Compound, Symmetry, System, Theory, Remark, Result
Hf2Be2Tl, Cmmm, -, r2SCAN, -, intensity reflection coefficient at 450 nm 49 %; intensity reflection coefficient at 550 nm 47 %; intensity reflection coefficient at 633 nm 49 %; intensity reflection coefficient at 650 nm 49 %
aluminum chromium sulfide AlCrS3, "Cmc21, No. 36", -, r2SCAN+rVV10 and PBEsol+U, signs depend on the cell's orientation, piezoelectric stress constant (e15) -0.16 C/m2; piezoelectric stress constant (e24) -0.10 C/m2; piezoelectric stress constant (e31) 0.00 C/m2; piezoelectric stress constant (e32) -0.05 C/m2; piezoelectric stress constant (e33) 0.11 C/m2
Ce-Ag-Cd compound CeAg2Cd, "Fm-3m, No. 225", -, PBEsol, without LO-TO splitting, highest optical phonon frequency at Γ 139 cm-1
TiV3Ga2C2, P3m1, -, r2SCAN, -, EPC constant λ 0.25; partial λ of the lowest three phonon branches relative to λ_tot 16 %; superconducting Tc 0.00 K; anisotropic Tc 0.00 K; renormalized Sommerfeld coefficient γ0(1 + λep) 9.9 mJ/(K² mol of formula units); spin-summed density of states at the Fermi energy 0.42 per eV per atom
RhO2 contact on H-terminated diamond (110), -, -, r2SCAN, -, γ_int 0.92 J m⁻²
Ta-Nb-Ni-Rh compound TaNbNiRh, "P4mm, No. 99", -, r2SCAN, -, average Ta Bader charge 0.75 e; average Nb Bader charge 0.78 e; average Ni Bader charge -0.58 e; average Rh Bader charge -0.96 e
scandium gallium nitride ScGa3N4, "Cm, No. 8", "gallium-on-nitrogen antisite defect, 2a site (0.31, 0, 0.3), most favorable growth conditions for the defect", r2SCAN with HSE06 band edges, further charges may be stable, formation energy for EF in the middle of the band gap 3.84 eV
copper carbide Cu3C, "P6322, No. 182", -, vdW-DF-C09, -, lowest q = 0 optical phonon frequency ν_opt (minus sign if imaginary) 85.82 cm-1